Calculated properties

HSE06+D3(BJ) run on ordered HgBr₀.₅I₀.₅ (P4₂cm) finished: unit cell volume = 253.6 Å³, number of atoms in the cell = 8
HSE06 run on Fe1 Li3 N2 (I-42d) finished: unit cell volume = 217.9 Å³, number of formula units Z = 4, volume per atom = 9.080 Å³
PET-MAD-S 1.6 (machine-learned potential) run on Mg3La4Ge (P4/mmm) finished: cell volume V = 242.1 Å³, number of formula units Z = 1
PBEsol run on ordered Mg₀.₅Hg₀.₅Te (Pmn2₁) finished: cell volume V = 271.2 Å³, number of atoms in the cell = 8